- RbNiS2O6 in R-3: HSE06 calculated bandgap 0.00 eV
- MoCu2Br6, isolated sheet: PBEsol vacuum work function 5.54 eV
- LaZr2Pt2 in I4/mmm: r2SCAN bulk modulus 117 GPa
- GaHg2AgS4(110) in I-42m, top layer S, then 2 Hg, from the bulk band edges: HSE06 surface IP 6.43 eV
- MnNiSeS3 in Cm: PBEsol+DMFT calculated bandgap 0.00 eV
- Y6WO12 in R-3, C on O's site, site 18f at 0.04 0.18 0.89: HSE06 (remark: further charges may be stable) transition level (4+/3+) above Ev 2.77 eV, transition level (4+/3+) below Ec 1.76 eV, transition level (3+/2-) above Ev 2.84 eV, transition level (3+/2-) below Ec 1.70 eV
- C15H10CsNO4 in P21: r2SCAN+rVV10 K/G 2.71, longitudinal sound velocity 3.39 km/s, shear wave velocity 1.68 km/s, average sound velocity 1.89 km/s, Debye characteristic temperature 261 K, κL,min 0.81 W m⁻¹ K⁻¹
- ZnSTe (Te content 93.75%)/MgSTe (Te content 43.75%) interface on a (001) ZnTe substrate: HSE06 + spin-orbit coupling conduction band discontinuity ΔEc (positive if higher in MgS0.5625Te0.4375) 0.095 eV, valence band discontinuity ΔEv (positive if higher in ZnS0.0625Te0.9375) 0.945 eV, calculated bandgap of ZnS0.0625Te0.9375 1.888 eV, calculated bandgap of MgS0.5625Te0.4375 2.927 eV
- BiKO2 in C2/c, holes in the valence band: r2SCAN + spin-orbit coupling S at carrier concentration 1e+18 cm⁻³ and T = 300 K 591 μV/K, S at carrier concentration 1e+19 cm⁻³ and T = 300 K 394 μV/K, S at carrier concentration 1e+20 cm⁻³ and T = 300 K 206 μV/K, S at carrier concentration 1e+21 cm⁻³ and T = 300 K 78 μV/K
- Sc2S0.35Se2.65 in Fddd, statistically disordered mixed crystal: r2SCAN average volume per atom 23.9 Å³/atom
- Cs2AmBr6 in P-3m1: r2SCAN+rVV10 in-plane (ab) hole effective mass 1.3 m₀, c-axis hole effective mass 1.9 m₀
- Ga3PdSc2 in Fmmm: r2SCAN density of states at the Fermi level 0.57 per eV per atom
- ZnTe in P42/mnm: r2SCAN+rVV10 ρ 5.42 g/cc [observed: ZnTe (cubic, F-43m): density = 5.72 g/cm³ (298 K)]
- CrW3Nb4 in P4/mmm: r2SCAN DOS(EF) (with SOC) 0.72 per eV per atom, SOC-corrected cohesive energy 6.42 eV per atom
- TiCu3O4 in P2/m: r2SCAN+U second-order elastic constant C46 4.0 GPa
- SnAuPdLa in P63mc: r2SCAN ħω_p 4.41 eV, Fermi-surface rms average of vF 4.46 ×10⁵ m/s, electrical resistivity times electron MFP 13.5 ×10⁻¹⁶ Ω m², lowest Drude plasma frequency 3.20 eV, highest plasma frequency ωp in any direction 4.91 eV, ρλ product along the best axis 12.2 ×10⁻¹⁶ Ω m²
- MgMoF6 in R-3: r2SCAN+U magnetic moment at the Mo site 1.13 μ_B
- amorphous Hf48Y25La18Al9 oxide: r2SCAN (remark: a learned potential made the glass) ε(0) 20.122
- Sn2AuPdLa in I-4m2: r2SCAN asymmetry parameter of the electric field gradient at La 0.00, electric field gradient (EFG) Vzz at palladium nuclei -1.60 ×10²¹ V/m², asymmetry parameter of the electric field gradient at Pd 0.00
- KNdS2O8 in P21/c: r2SCAN E(VB) − E(VB−1) 0.00 eV
- Al2MnCr2Mo in P4mm: r2SCAN net magnetization 0.19 μ_B/atom
- AlGaAu6 in I4/mmm: r2SCAN ρ 15.4 g/cc
- IrSbS in Pca21: r2SCAN + spin-orbit coupling (remark: The undoped crystal's own electrons and holes change the coefficient by 10 μV/K or more up to 10¹⁸ per cm³ at 900 K, and the second set's often at heavier doping and lower temperature too. Those values hang on the gap, and on giving electrons and holes the same relaxation time. r2SCAN usually makes a gap too narrow. HSE06 gives these bands a gap of 1.79 eV) intrinsic σ/τ at 900 K 0.0038 ×10¹⁸ per Ω m s
- Zr2TaC2 in C2/c: r2SCAN bulk modulus 190 GPa